Q: What does r2SCAN+rVV10 give for amorphous (Bi<sub>2</sub>O<sub>3</sub>)<sub>0.282</sub>(TeO<sub>2</sub>)<sub>0.718</sub> (remark: a learned potential made the glass)?
A: The Cahill-Pohl minimum thermal conductivity at 300 K is 0.49 W/(m K), the Cahill-Pohl minimum thermal conductivity at high temperature is 0.51 W/(m K), the longitudinal speed of sound is 2.81 km/s and the transverse speed of sound is 1.58 km/s.

Q: What does r2SCAN+rVV10 give for amorphous (Al<sub>2</sub>O<sub>3</sub>)<sub>0.25</sub>(SiO<sub>2</sub>)<sub>0.5</sub>(CaO)<sub>0.25</sub> (remark: a learned potential made the glass)?
A: The Cahill-Pohl minimum thermal conductivity at 300 K is 1.1 W/(m K), the Cahill-Pohl minimum thermal conductivity at high temperature is 1.3 W/(m K), the longitudinal speed of sound is 6.37 km/s and the transverse speed of sound is 3.54 km/s.

Q: What does r2SCAN+rVV10 give for amorphous Ge<sub>28</sub>Se<sub>20</sub>S<sub>52</sub> (remark: a learned potential made the glass; its conductivities tend to be high)?
A: The Cahill-Pohl minimum thermal conductivity at 300 K is 0.30 W/(m K), the Cahill-Pohl minimum thermal conductivity at high temperature is 0.30 W/(m K), the longitudinal speed of sound is 2.40 km/s and the transverse speed of sound is 1.36 km/s.

Task: estimate the r2SCAN+rVV10 result for amorphous Al55Sc35Si10 oxide (remark: a learned potential made the glass).
Answer: Cahill-Pohl minimum thermal conductivity at 300 K 1.3 W/(m K), Cahill-Pohl minimum thermal conductivity at high temperature 1.6 W/(m K), longitudinal speed of sound 7.18 km/s and transverse speed of sound 3.89 km/s

Task: estimate the r2SCAN+rVV10 result for amorphous (ZrO<sub>2</sub>)<sub>0.58</sub>(PbO)<sub>0.37</sub>(BaO)<sub>0.05</sub> (remark: a learned potential made the glass).
Answer: Cahill-Pohl minimum thermal conductivity at 300 K 0.62 W/(m K), Cahill-Pohl minimum thermal conductivity at high temperature 0.66 W/(m K), longitudinal speed of sound 3.73 km/s and transverse speed of sound 1.92 km/s

Q: What does r2SCAN+rVV10 give for amorphous (HfO<sub>2</sub>)<sub>0.773</sub>(Al<sub>2</sub>O<sub>3</sub>)<sub>0.227</sub> (remark: a learned potential made the glass)?
A: The Cahill-Pohl minimum thermal conductivity at 300 K is 1.0 W/(m K), the Cahill-Pohl minimum thermal conductivity at high temperature is 1.2 W/(m K), the longitudinal speed of sound is 5.25 km/s and the transverse speed of sound is 2.78 km/s.

Q: What does r2SCAN+rVV10 give for amorphous Ge18Te52S30 (remark: a learned potential made the glass; the alloy has partly unmixed; its conductivities tend to be high)?
A: The Cahill-Pohl minimum thermal conductivity at 300 K is 0.26 W/(m K), the Cahill-Pohl minimum thermal conductivity at high temperature is 0.27 W/(m K), the longitudinal speed of sound is 2.31 km/s and the transverse speed of sound is 1.29 km/s.

Q: What does r2SCAN+rVV10 give for amorphous (La<sub>2</sub>O<sub>3</sub>)<sub>0.399</sub>(TiO<sub>2</sub>)<sub>0.601</sub> (remark: a learned potential made the glass)?
A: The Cahill-Pohl minimum thermal conductivity at 300 K is 0.87 W/(m K), the Cahill-Pohl minimum thermal conductivity at high temperature is 0.96 W/(m K), the longitudinal speed of sound is 5.05 km/s and the transverse speed of sound is 2.57 km/s.

Task: estimate the r2SCAN+rVV10 result for amorphous (Y<sub>2</sub>O<sub>3</sub>)<sub>0.81</sub>(Al<sub>2</sub>O<sub>3</sub>)<sub>0.19</sub> (remark: a learned potential made the glass).
Answer: Cahill-Pohl minimum thermal conductivity at 300 K 1.0 W/(m K), Cahill-Pohl minimum thermal conductivity at high temperature 1.1 W/(m K), longitudinal speed of sound 5.87 km/s and transverse speed of sound 3.02 km/s

Task: estimate the r2SCAN+rVV10 result for amorphous Si<sub>32</sub>C<sub>38</sub>H<sub>30</sub> (at.%, density 2.002 g/cm³) (remark: a learned potential made the glass).
Answer: Cahill-Pohl minimum thermal conductivity at 300 K 1.5 W/(m K), Cahill-Pohl minimum thermal conductivity at high temperature 2.0 W/(m K), longitudinal speed of sound 8.09 km/s and transverse speed of sound 5.06 km/s

Task: estimate the r2SCAN+rVV10 result for amorphous Ge49Te33Se18 (remark: a learned potential made the glass; its conductivities tend to be high).
Answer: Cahill-Pohl minimum thermal conductivity at 300 K 0.33 W/(m K), Cahill-Pohl minimum thermal conductivity at high temperature 0.33 W/(m K), longitudinal speed of sound 2.70 km/s and transverse speed of sound 1.48 km/s

Task: estimate the r2SCAN+rVV10 result for amorphous (TiO<sub>2</sub>)<sub>0.857</sub>(Ta<sub>2</sub>O<sub>5</sub>)<sub>0.143</sub> (remark: a learned potential made the glass).
Answer: Cahill-Pohl minimum thermal conductivity at 300 K 1.0 W/(m K), Cahill-Pohl minimum thermal conductivity at high temperature 1.2 W/(m K), longitudinal speed of sound 5.38 km/s and transverse speed of sound 2.85 km/s

Task: estimate the r2SCAN+rVV10 result for amorphous Al<sub>0.89</sub>Ba<sub>0.11</sub>O<sub>0.678</sub>N<sub>0.511</sub> (remark: a learned potential made the glass).
Answer: Cahill-Pohl minimum thermal conductivity at 300 K 1.3 W/(m K), Cahill-Pohl minimum thermal conductivity at high temperature 1.7 W/(m K), longitudinal speed of sound 7.54 km/s and transverse speed of sound 4.19 km/s

Task: estimate the r2SCAN+rVV10 result for amorphous Zn79Ga21 oxide (remark: a learned potential made the glass).
Answer: Cahill-Pohl minimum thermal conductivity at 300 K 0.91 W/(m K), Cahill-Pohl minimum thermal conductivity at high temperature 1.0 W/(m K), longitudinal speed of sound 4.97 km/s and transverse speed of sound 2.42 km/s

Task: estimate the r2SCAN+rVV10 result for amorphous (Al<sub>2</sub>O<sub>3</sub>)<sub>0.617</sub>(Nb<sub>2</sub>O<sub>5</sub>)<sub>0.252</sub>(HfO<sub>2</sub>)<sub>0.131</sub> (remark: a learned potential made the glass).
Answer: Cahill-Pohl minimum thermal conductivity at 300 K 1.2 W/(m K), Cahill-Pohl minimum thermal conductivity at high temperature 1.4 W/(m K), longitudinal speed of sound 6.30 km/s and transverse speed of sound 3.40 km/s

Task: estimate the r2SCAN+rVV10 result for amorphous (Al<sub>2</sub>O<sub>3</sub>)<sub>0.71</sub>(P<sub>2</sub>O<sub>5</sub>)<sub>0.29</sub> (remark: a learned potential made the glass).
Answer: Cahill-Pohl minimum thermal conductivity at 300 K 1.3 W/(m K), Cahill-Pohl minimum thermal conductivity at high temperature 1.6 W/(m K), longitudinal speed of sound 6.96 km/s and transverse speed of sound 3.96 km/s